First-principles data

## hexagonal PdHfAs [P-62m]
SevenNet-0 (machine-learned potential) results
cell volume V: 155.8 Å³
number of atoms in the cell: 9

## WRe2C [P3m1]
r2SCAN meta-GGA results
cell volume (Z = 1): 50.64 Å³

## monoclinic RhIn5Lu6O18 [Cm]
r2SCANh results
unit cell volume (Z = 2): 799.8 Å³

## monoclinic Zn4SSe2Te [C2]
PET-OMat-S (machine-learned potential) results
unit-cell volume: 385.8 Å³
number of formula units Z: 2

## orthorhombic Ga2InP3 [Cmc2_1]
r2SCAN meta-GGA results
volume of the conventional unit cell (24 atoms): 527.1 Å³
volume per atom: 21.96 Å³

## hexagonal Al2InN3 [P6_3mc]
DFT (PBE) results
unit-cell volume (12 atoms): 149.1 Å³
volume per atom: 12.42 Å³

## monoclinic CuBa2O2I [P2_1/m]
r2SCAN meta-GGA results
cell volume: 685.9 Å³
number of formula units Z: 4
volume per atom: 28.58 Å³

## tetragonal gadolinium sesquisulfide (Gd2S3) [I-42d]
r2SCAN+rVV10 results
volume of the conventional unit cell (Z = 16): 1753 Å³
volume per atom: 21.91 Å³

## cubic SrF2 [Fm-3m]
r2SCAN meta-GGA results
unit cell volume (Z = 4): 194.2 Å³

## tetragonal BST50 (BaSrTi2O6) [P4mm]
r2SCAN meta-GGA results
volume of the conventional unit cell: 124.4 Å³
number of atoms in the cell: 10
volume per atom: 12.44 Å³

## tetragonal AuZnCuSiTe4 [I-4]
HSE06+D3 results
volume of the unit cell: 427.4 Å³
number of formula units Z: 2

## CrCu2Pd [Fm-3m]
DFT (PBEsol) results
remark: not the ground state
unit cell volume: 208.3 Å³
number of atoms in the cell: 16

## orthorhombic AuAg [Pmma]
r2SCAN-L results
unit cell volume: 71.64 Å³
number of atoms in the cell: 4

## orthorhombic SnHgCu2Se2Te2 [Fmm2]
HSE06 hybrid DFT results
cell volume V (Z = 4): 885.1 Å³

## cubic OsCa2H6 [Fm-3m]
DFT (PBE) results
volume of the conventional unit cell: 380.5 Å³
number of atoms in the cell: 36
volume per atom: 10.57 Å³

## PdIn3Zn4 [P4/mmm]
N12 results
volume of the unit cell: 148.0 Å³
number of atoms in the cell: 8